Simulation summary

With BEEF-vdW, we obtain for La₂Zr₂Cu₂O [I4/mmm] a V/N of 21 A^3/atom.